Meep, on r2SCAN with the gap of VASP's r2SCAN+rVV10 gives rhombohedral Bi2Te3 (space group R-3m) (gap: own, wavelength: 193, period: 100, width: 30, height: 150) a wire grid polariser extinction ratio (ER) at 193 nm of 9.7 dB and a wire grid polariser transmission at 193 nm of 27 %.